Computed values

rVV10 gives TiTe2 (titanium ditelluride) (I4/mmm) a unit cell volume (Z = 4) of 315.6 Å³.
MACE-MPA-0 (machine-learned potential) predicts that VTc (Pm-3m) has a unit cell volume (Z = 1) of 27.62 Å³ and a volume per atom of 13.81 Å³.
rev-vdW-DF2 predicts that GePoTe (P21/m) has a unit cell volume of 180.2 Å³ and a number of formula units Z of 2.
r²SCAN predicts that Zr4RhCu (P4/mmm) has a unit cell volume (6 atoms) of 116.3 Å³.